Within PBEsol, HgSiS (Pmn21) (remark: without LO-TO splitting) is found to have a top optical phonon of 366 cm-1.

Within r²SCAN with HSE06 band edges, oxygen-site nitrogen in GaLaSrO4 (I4mm) (crystallographic site 4b, atomic coordinates (0, 0.5, 0.15)) (remark: further charges may be stable) is found to have a zero phonon line (electron capture at charge 0) of 2.74 eV, a relaxation energy (electron capture at charge 0) of 0.96 eV, a mean phonon energy (electron capture at charge 0) of 53 meV, a lower bound on the Huang Rhys factor (electron capture at charge 0) of 18.1 and an emission peak if radiative (electron capture at charge 0) of 1.79 eV.

Within r²SCAN with HSE06 band edges, copper on the indium site in In2CuPS2 (I-4m2) (optimal growth conditions for forming the defect) (remark: further charges may be stable) is found to have a formation energy with Fermi level at valence band top (charge -1) of 2.19 eV and a formation energy with Fermi level at valence band top (charge -2) of 2.53 eV.

Within HSE06, RhCsKRbH6 (P3m1) is found to have a computed smallest direct gap of 2.988 eV.

Within r²SCAN, GaCoMg14 (Amm2) is found to have an electrons per atom (filled shells, Co 3d) of 7.9, a band centre from the Fermi level (filled shells, Co 3d) of -2.10 eV, an electrons per atom (filled shells, Ga 4s) of 1.7, a band centre from the Fermi level (filled shells, Ga 4s) of -6.16 eV, an electrons per atom (filled shells, Ga 4p) of 3.6 and a band centre from the Fermi level (filled shells, Ga 4p) of -2.62 eV.

Nb3SeBr7 (P3m1) was studied in r²SCAN+rVV10, where its volume equals 26 Å³/atom.

TaMgCa2O5F (Pc) was studied in r²SCAN, where its energy of formation equals -3.4 eV/atom.

UScTc2 (P4/mmm) was studied in r²SCAN, where its unscreened plasma energy of free electrons equals 4.92 eV, its lowest plasmon equals 14.05 eV, its sunlight absorbed by an opaque piece equals 39 %, its daylight through a 10 nm film equals 11 %, its width of hyperbolic range equals 0.00 eV and its mean interband ε2 from 800 to 2500 nm equals 33.

Ca5VO6 (C2/m) was studied in r²SCAN+U, where its density equals 3.68 g/cm³ and its energy above competing phases equals 28 meV/atom.

Within r²SCAN, Pt8Ti (I4/mmm) is found to have a mean on site force constant (Ti) of 122 N/m and a mean on site force constant (Pt) of 194 N/m.

CH5MnO4P (Pnma) was studied in r²SCAN+rVV10, where its field gradient Vzz (P) equals -2.80 ×10²¹ V/m² and its field gradient's asymmetry (P) equals 0.76.

Al2Mg3 (Cmmm) was studied in r²SCAN, where its volume equals 20 Å³/atom.